Simulation summary

According to r2SCAN+rVV10, a Co(0001)/HfC(110) stack has an interfacial distance of 1.46 angstrom.

At the r2SCAN+rVV10 level, a Cu(001)/YF₃(001) stack shows an interfacial distance of 2.05 angstrom.

According to r2SCAN+rVV10, a Fe(110)/rutile-type GeO₂(110) stack has an interfacial distance of 1.70 angstrom.

According to r2SCAN+rVV10, an Ir(001)/ZnAl₂O₄(001) stack has an interfacial distance of 1.80 angstrom.